DFT results

at 1064 nm, r2SCAN carried to HSE06's gap by Miller's rule run on KBe2(BO3)F2 (R32), wavelength: 1064 finished: maximum phase-matched d_eff at 1064 nm = 0.41 pm/V, NLO FOM d²/n³ (phase-matched, 1064 nm) = 0.055 pm²/V², powder d_eff (λ = 1064 nm) = 0.31 pm/V, maximum SHG coefficient d for parallel pump and harmonic polarizations at 1064 nm = 0.45 pm/V